DFT results

Calculations on SrPbHfTiO6 [I-4, no. 82] with DFT (PBE) (remark: doubtful: the cell and its end members may not have kept one structure) yield an energy of mixing from Sr2HfTiO6 and Pb2HfTiO6 in the I4/m structure of -0.965 meV/atom.